Computed values

YRh5 (P6/mmm), (0001) surface by r2SCAN -> surface energy γ 2.1 J/m^2